{"formula": "tetragonal Au2 Sc3", "sg": "No. 127", "xc": "r²SCAN", "bulk resistivity times mean free path along the axis where the product is largest [×10⁻¹⁶ Ω m²]": 29.1}
{"formula": "simple cubic Bi", "sg": "No. 221", "xc": "r2SCAN+rVV10", "remark": "has imaginary modes", "minimum phonon frequency (negative if imaginary) [cm^-1]": -96, "largest phonon frequency in the Brillouin zone [cm^-1]": 90}
{"formula": "triclinic F4 In1 Pb1", "sg": "No. 2", "xc": "r²SCAN", "convex hull distance ΔE_hull [meV/atom]": 63, "E_coh per atom [eV atom⁻¹]": 3.95, "ρ_calc [g/cc]": 6.47, "formation energy E_f calculated with spin–orbit coupling (SOC) [eV atom⁻¹]": -2.426}
{"formula": "monoclinic Bi1 Se6 Sn3", "sg": "No. 11", "xc": "r2SCAN+rVV10", "total DOS at the Fermi energy calculated with SOC [per eV per atom]": 0.24}
{"formula": "Sc10Bi5Sb3Te2", "sg": "Amm2", "xc": "r2SCAN-L", "remark": "doubtful: it includes the strain energy of another functional's geometry", "formation energy from the elements [eV atom⁻¹]": -0.94}
{"formula": "monoclinic Br7 In3 Np1", "sg": "No. 8", "xc": "r2SCAN+U", "Np-site μ_spin magnitude (incl. SOC) [μ_B]": 2.91}
{"formula": "monoclinic B3 H11 Li1 N1", "sg": "No. 9", "xc": "r2SCAN+rVV10", "stiffness matrix element C46 [GPa]": 1.4}
{"formula": "monoclinic Pt2 Se5 Te1 Ti1", "sg": "No. 8", "case": "lattice fixed to that of ZrPt2Se5Te", "xc": "rVV10", "softest optical mode frequency at q = 0 (negative if unstable) [cm^-1]": 30.68}
{"formula": "tetragonal Mo1 Pd1 V1", "sg": "No. 129", "xc": "r²SCAN", "lattice parameter a [Å]": 3.117, "cell length c [Å]": 9.015, "ρ_calc [g/cc]": 9.602, "average distance from each atom to its closest neighbor [Å]": 2.614}
{"formula": "Ti5Ru8Ge3", "sg": "Pm-3m", "case": "(210) surface", "xc": "r²SCAN", "remark": "may be polar", "surface energy σ [J m⁻²]": 2.75}
{"formula": "monoclinic Ag1 Br6 O2 Os2", "sg": "No. 8", "xc": "r2SCAN+rVV10", "ε2^inter(0.5 eV)": 4.7, "ε2^inter(0.75 eV)": 4.8, "ε2^inter(1 eV)": 3.6, "ε2^inter(1.25 eV)": 3.9, "ε2^inter(1.5 eV)": 3.1, "ε2^inter(2 eV)": 3.0}
{"formula": "monoclinic Ce1 K1 Nb1 O5", "sg": "No. 15", "xc": "r²SCAN", "convex hull distance ΔE_hull [meV/atom]": 115, "E_coh per atom [eV atom⁻¹]": 6.20, "ρ_calc [g/cc]": 4.12}